Calculated properties

1. InPb in R-3m: GGA-PBEsol ω_log 5.1 meV, clean-limit London penetration depth 34 nm, ξ_0 (clean limit) 179 nm, Fermi-surface variation of the superconducting energy gap Δ 31 %, twice the first moment of the Eliashberg function α²F(ω) 46 meV²